Crystal	Symmetry	Theory	Volume of the unit cell [Å³]	Number of formula units Z
trigonal cadmium bismuth oxide (CdBi2O6)	P-31m	DFT-PBEsol	127.3	1